Ca₂AlSi (space group Amm2), in the unit cell of Ca₂GaSi
functional: optB88-vdW
theoretical electronic band gap: 0.0 eV

C₁₄H₁₁FN₂O₃ (space group Cc)
functional: HSE06
theoretical electronic band gap: 2.6 eV

Ba2Cu2USe5 (space group C2/m)
functional: r²SCAN+rVV10
theoretical electronic band gap: 0.5 eV

CdSb (space group Pbca), using the r2SCAN-rVV10 relaxed structure
functional: DD-r²SCANH
remark: without spin–orbit coupling, which may invert its bands
theoretical electronic band gap: 0.5 eV
measured: band gap = 0.48 eV (orthorhombic)